triclinic CsGeTeS₂ (P1, No. 1) by DFT (PBEsol) (remark: doubtful) -> average high-frequency dielectric constant 7.482, isotropically averaged refractive index n(λ → ∞) 2.735
I-42d SiO₂(100)/I-42d CdSnAs₂(110) heterostructure by r2SCAN+rVV10 with HSE06 band edges -> valence band discontinuity ΔE_v (positive if higher in SiO₂) -3.85 eV, conduction band discontinuity ΔE_c (positive if higher in SiO₂) 3.79 eV
tetragonal CuGa₃As₂Se₂ (P-4m2, No. 115), Mg substituting for Cu, at the chemical potential limit most favorable to the defect by r2SCAN with HSE06 band edges -> defect formation enthalpy with the Fermi energy at midgap 0.28 eV
CaPdCd (Pnma) by DFT (r2SCAN) -> plasma energy ħω_p along a 4.6 eV, plasma frequency along the b axis 5.0 eV, plasma energy along the c axis 4.7 eV
monoclinic SrMg₂Bi₂ (C2/m, No. 12), (100) facet, 9.8 Å thin film by PBEsol+D3(BJ) (remark: doubtful: it includes the strain energy of another functional's geometry) -> surface energy 0.9 J m⁻²
tetragonal Y₅PtSe₄ (I4/mmm, No. 139) by DFT (r2SCAN) -> calculated VBM–CBM gap 0.0 eV
NbMn2Co3 (Cmmm) by DFT (r2SCAN) -> ρλ along the worst axis 25.8 ×10⁻¹⁶ Ω m², degree of transport spin polarisation 52 %
bilayer NaSnPO3F(OH) by r2SCAN+rVV10 -> W_sep 0.566 J m⁻², shear-mode force constant per unit area 30.8 GPa/nm, spacing between the closest atomic planes of the two layers 0.217 Å
rhombohedral CrV₂MoO₆ (R3, No. 146), -2.4% (0001) biaxial strain, out-of-plane dimension fixed by hybrid DFT (HSE06) (remark: doubtful) -> magnetization M 0.0 Bohr magnetons per atom
Li2MgSi (P-43m) by DFT (r2SCAN) -> static ε_r 27
monoclinic MnVS₄ (P2/m, No. 10) by r2SCAN+SOC -> spin-only magnetisation 0.43 T
monoclinic Na₂LuBiTe₄ (P2/m, No. 10), H interstitial defect by r2SCAN+rVV10 -> interstitial hydrogen binding energy -1.67 eV, relaxation volume Ω_rel of an interstitial hydrogen atom 13.3 Å^3, ΔM_tot of the cell on adding one H atom 1 Bohr magnetons
Sc2Au2Zn (P4/mbm) by DFT (r2SCAN) -> unscreened free-carrier plasma energy ħω_p 4.60 eV, minimum unscreened plasma energy over polarizations 3.96 eV, lowest bulk plasmon energy 12.48 eV, plasmonic FOM (−Re ε/Im ε) at 633 nm 0.22, percentage of solar radiation absorbed by an opaque slab 38 %, visible light transmittance of a 10 nm film 29 %
tetragonal Ba₂Au₃InSb₄ (P-4m2, No. 115) by r2SCAN+rVV10 -> R at λ = 450 nm 48 %, R at λ = 550 nm 50 %, R at λ = 633 nm 48 %, R at λ = 650 nm 48 %
Fm-3m TiN(100)/Fd-3m MgRh₂O₄(100) by r2SCAN+rVV10 -> shortest interatomic distance across the interface 1.75 Å, interface dipole potential -2.97 eV
monoclinic Li₂CaBr₄ (C2/m, No. 12) by DD-RSH-CAM+SOC -> calculated VBM–CBM gap 7.6 eV